DFT (r2SCAN) gives MnHfF6 (R-3) (remark: other calculations of this phase find no net moment) a total magnetic moment of 5.00 μB per formula unit.

DFT (r2SCAN) predicts that GaBa4Ge3 (#25) has a total magnetic moment of 0.57 μB per formula unit.

DFT (r2SCAN) predicts that V2S3O9 (P1) has a total magnetic moment of 0.00 μB per formula unit.

r2SCAN+rVV10 predicts that CoCs5O2Te (#123) has a total magnetic moment of 0.00 μB per formula unit.

DFT (PBEsol) predicts that Al2W (#139) has a total magnetic moment of 0.00 μB per formula unit.

r2SCAN+U gives cubic perovskite MnSrO3 a total magnetic moment of 0.00 μB per formula unit.

DFT (r2SCAN) predicts that AlHfMn2 (#225) has a total magnetic moment of 5.4 μB per formula unit.

DFT (r2SCAN) gives TaNi2Pd (I4/mmm) a total magnetic moment of 0.00 μB per formula unit.

OFR2 gives In2Mn3Si (#65) (remark: doubtful: the cells may differ in a second way, such as a distortion that only some of them made, so their differences needn't come from the stated change; another spin order may be lower) a total magnetic moment of 8.61 μB per formula unit.

r2SCAN+U gives EuFe2(SeO3)4 (P2/m) a total magnetic moment of 0.00 μB per formula unit.

hybrid DFT (HSE06) predicts that tetragonal TiSrO3 (#140) has a total magnetic moment of 0.00 μB per formula unit.

HSEsol gives SnZrO4 (#65) a total magnetic moment of 0.00 μB per formula unit.